DFT results

Compound & Space group & Method & Result \\
\hline
CaRh2Ga9 & P6/mmm & r2SCAN & convex hull distance ΔE_hull 55 meV per atom; cohesion energy 3.63 eV atom⁻¹; density of states at the Fermi level 0.22 per eV per atom; Sommerfeld parameter γ from the bare DOS at E_F 6.2 mJ/(mol K²); volumetric mass density 6.71 g cm⁻³ \\
LaRh6In5 & Cmmm, no. 65 & r2SCAN & convex hull distance ΔE_hull 40 meV per atom; cohesion energy 4.60 eV atom⁻¹; density of states at the Fermi level 0.33 per eV per atom; Sommerfeld parameter γ from the bare DOS at E_F 9.2 mJ/(mol K²); volumetric mass density 10.54 g cm⁻³ \\
Na2Ni3O6 & P-1 & r²SCAN+U & convex hull distance ΔE_hull 21 meV per atom; density of states at the Fermi level 0.27 per eV per atom; Sommerfeld parameter γ from the bare DOS at E_F 6.9 mJ/(mol K²); volumetric mass density 4.61 g cm⁻³ \\
Ti6Sb2P & P-62m & r2SCAN & convex hull distance ΔE_hull 0.0 meV per atom; cohesion energy 4.84 eV atom⁻¹; density of states at the Fermi level 0.90 per eV per atom; Sommerfeld parameter γ from the bare DOS at E_F 19.08 mJ/(mol K²); volumetric mass density 5.96 g cm⁻³; formation energy with SOC -0.776 eV atom⁻¹ \\